Computed values

SrLa (space group Cmmm) | DFT (PBEsol) | cell volume (Z = 2): 165.4 Å³ | volume per atom: 41.35 Å³
RuIrTeO6 (space group P312) | r²SCAN+rVV10 | cell volume (9 atoms): 97.56 Å³
LuNbO3 (space group P63/mcm) | r2SCAN meta-GGA | cell volume: 387.3 Å³ | number of formula units Z: 6
Ta2S9 (space group P-1) | r²SCAN+rVV10 | cell volume (22 atoms): 490.4 Å³
TlPaO3 (space group Pm-3m) | r2SCAN meta-GGA | cell volume (Z = 1): 83.90 Å³
Bi4GeTe7 (space group P-3m1) | PBE+D3 | cell volume: 388.0 Å³ | number of atoms in the cell: 12
ThZnSe3 (space group Cmcm) | DFT (PBEsol) | cell volume (Z = 4): 457.1 Å³
half-Heusler NdNiBi | MACE-MPA-0 (machine-learned potential) | cell volume: 290.7 Å³ | number of atoms in the cell: 12
Ba2Ni3C6 (space group P-3m1) | r²SCAN+rVV10 | cell volume: 163.9 Å³ | number of formula units Z: 1 | volume per atom: 14.90 Å³
copper aluminate (CuAl2O4) (space group Fd-3m) | revTPSS | cell volume (56 atoms): 530.3 Å³ | volume per atom: 9.470 Å³
Bi2PbO5 (space group Cmc21) | DFT (PBEsol) | cell volume: 485.4 Å³ | number of atoms in the cell: 32
scandium aluminate (ScAlO3) (space group C2/m) | DFT (PBE) | cell volume: 213.4 Å³ | number of atoms in the cell: 20
MgTe (space group Fm-3m) | MACE-MPA-0 (machine-learned potential) | cell volume: 214.6 Å³ | number of atoms in the cell: 8
RbBH8O7 (space group P-1) | MACE-MPA-0+D3(BJ) (machine-learned potential) | cell volume (Z = 2): 348.0 Å³
La2Ni3 (space group Cmce) | PET-OMat-S (machine-learned potential) | cell volume: 384.4 Å³ | number of atoms in the cell: 20 | volume per atom: 19.22 Å³
KAg2PSe4 (space group I-42m) | DFT (PBEsol) | cell volume: 403.6 Å³ | number of atoms in the cell: 16